Computed values

PET-OMAD-S (machine-learned potential) gives chalcopyrite AgGaTe2 a unit cell volume of 480.1 Å³ and a number of formula units Z of 4.
SevenNet-0+D3(BJ) (machine-learned potential) gives YGaAl2N4 (space group P-42m) a unit cell volume (8 atoms) of 100.6 Å³.
PET-OMat-S (machine-learned potential) predicts that Nb3Co (space group Pm-3n) has a unit cell volume (Z = 2) of 132.0 Å³ and a volume per atom of 16.50 Å³.
PBEsol gives InMnF4 (space group P-43m) (remark: not the ground state) a unit cell volume of 107.2 Å³ and a number of atoms in the cell of 6.
HSE06 predicts that Sr6SiGeO2 (space group Imm2) has a unit cell volume (20 atoms) of 512.8 Å³ and a volume per atom of 25.64 Å³.
r2SCAN+D4 gives AgMg2AlS4 (space group I-42m) a unit cell volume (16 atoms) of 347.6 Å³.
LDA predicts that Sr2HfLaO6 (space group Fm-3m) has a unit cell volume of 623.9 Å³, a number of formula units Z of 4 and a volume per atom of 15.60 Å³.
r2SCAN+rVV10 predicts that YTc6Si2 (space group I4/mmm) has a unit cell volume of 281.3 Å³, a number of formula units Z of 2 and a volume per atom of 15.63 Å³.
r2SCAN predicts that Cu5Ag3 (space group I4/mmm) has a unit cell volume of 219.4 Å³ and a number of formula units Z of 2.
r2SCAN predicts that Sr7Hg4Cd3 (space group P4/mmm) has a unit cell volume (Z = 1) of 448.6 Å³.
PBEsol gives Ba2IrNiCd4 (space group Amm2) a unit cell volume (16 atoms) of 389.3 Å³ and a volume per atom of 24.33 Å³.
PET-OMat-S (machine-learned potential) gives NbFe2 (space group I4/mmm) a unit cell volume (6 atoms) of 82.42 Å³.
r2SCAN gives Na3NdTb2S6 (space group C2/m) a unit cell volume (Z = 2) of 561.1 Å³.
PBEsol gives Ag4Au4Al (space group Cm) a unit cell volume (18 atoms) of 298.6 Å³ and a volume per atom of 16.59 Å³.
r2SCAN gives ScIn5O4 (space group P-3m1) a unit cell volume of 175.4 Å³, a number of atoms in the cell of 10 and a volume per atom of 17.54 Å³.
HSE06 gives KSbO2 (space group C2/c) a unit cell volume (Z = 4) of 312.1 Å³.
PET-MAD-S 1.6 (machine-learned potential) predicts that Ti4Al3 (space group P63/m) has a unit cell volume (14 atoms) of 229.3 Å³.
rev-vdW-DF2 gives AlB2-type HfB2 (space group P6/mmm) a unit cell volume (Z = 1) of 29.67 Å³.
r2SCAN+rVV10 predicts that CuAsTe (space group Pbcn) has a unit cell volume of 1754 Å³ and a number of formula units Z of 24.
LDA gives Al3PAs2 (space group Imm2) a unit cell volume of 258.2 Å³ and a number of formula units Z of 2.
r2SCAN gives TiRhIn (space group P-62m) a unit cell volume of 151.8 Å³ and a number of formula units Z of 3.
PET-OMat-S (machine-learned potential) gives W3Rh (space group Immm) a unit cell volume (Z = 2) of 126.1 Å³.
GFN1-xTB (tight binding) predicts that NaCl-type AgI has a unit cell volume of 231.4 Å³ and a number of atoms in the cell of 8.
r2SCAN+rVV10 gives AgGaGe2Se6 (space group Cc) a unit cell volume (40 atoms) of 1054 Å³.
r2SCAN predicts that L12 Pt3Al has a unit cell volume (Z = 1) of 58.80 Å³.
SevenNet-0 (machine-learned potential) predicts that Ni2AuAg (space group Pmm2) has a unit cell volume (4 atoms) of 58.53 Å³ and a volume per atom of 14.63 Å³.
r2SCAN+rVV10 predicts that CsKSi2 (space group I41/acd) has a unit cell volume of 2140 Å³, a number of atoms in the cell of 64 and a volume per atom of 33.43 Å³.
r2SCAN predicts that In24VAs7O56 (space group C2) has a unit cell volume (176 atoms) of 2017 Å³.
PET-OMat-S (machine-learned potential) predicts that ordered Zr0.5Ti0.5O2 (space group P21/m) has a unit cell volume of 134.3 Å³ and a number of atoms in the cell of 12.
r2SCAN gives KGeI3 (space group R3m) (remark: doubtful) a unit cell volume (hexagonal axes) of 669.0 Å³ and a number of atoms in the cell of 15.
r2SCAN gives MgZn8 (space group I4/mmm) a unit cell volume of 268.0 Å³, a number of formula units Z of 2 and a volume per atom of 14.89 Å³.
vdW-DF-cx gives AgNi2Sn (space group Fm-3m) a unit cell volume (16 atoms) of 232.3 Å³ and a volume per atom of 14.52 Å³.